Computed values

Crystal  Symmetry  Theory  Minimum optical phonon frequency ω_min at the Γ point (imaginary modes negative) [1/cm]  Direction-averaged optical dielectric constant  Directionally averaged long-wavelength refractive index
Ca4BaTe5  I4/mmm  r2SCAN  32.48  5.781  2.404